Computed values

In1 Na1 O2 (#166), -2.25% strain along the [0001] axis, no transverse cell relaxation / PBE+D3(BJ) / mean electron effective mass 0.28 electron masses
O3 Sn2 Zn1, two-dimensional (2D) nanosheet / r2SCAN+rVV10 / mean electron effective mass 0.57 electron masses
KLiAl2Sb2 (P-6m2) / r2SCAN+rVV10 / mean electron effective mass 0.44 electron masses
zinc-blende ZnS (F-43m), at 10 GPa / DFT-PBEsol / mean electron effective mass 0.19 electron masses [measured: ZnS (zincblende, F-43m) at ambient pressure: electron mass 0.34 m_e (average mass at zone centre)]
NaBiO3 (C2/m) / DFT (LDA) / mean electron effective mass 0.34 electron masses
cubic BAs (F-43m), +3% biaxial strain in the (001) plane, other dimensions held / PBE+D4 / mean electron effective mass 0.30 electron masses
wurtzite ZnO (P63mc) / DFT-PBE / mean electron effective mass 0.13 electron masses [measured: electron mass 0.28 m_e (density-of-states)]
rock-salt MgO / DFT-r2SCAN / mean electron effective mass 0.37 electron masses
Al1 In2 N3 (#156) / DFT-PBEsol (remark: doubtful: the gap is so narrow that the bands may be inverted) / mean electron effective mass 0.06 electron masses
Hg1 Na2 S2 (#139) / PBEsol+D3 / mean electron effective mass 0.34 electron masses
half-Heusler LiZnP / r2SCAN+rVV10 / mean electron effective mass 0.31 electron masses
cubic CsCdCl₃ / DFT-r2SCAN / mean electron effective mass 0.27 electron masses
ordered Cs₀.₂₅Rb₀.₇₅F (#221) / DFT (LDA) / mean electron effective mass 0.43 electron masses
Rb1 S2 Y1 (#166) / rVV10 / mean electron effective mass 0.55 electron masses
vacancy-ordered double perovskite Cs₂SnCl₆, pressurized to 6 GPa / DFT-PBEsol / mean electron effective mass 0.35 electron masses
cubic ZnSe, (001) biaxial strain, ε = -1.5% / AM05 / mean electron effective mass 0.10 electron masses [measured: unstrained ZnSe (zincblende, F-43m): electron mass 0.14 m_e]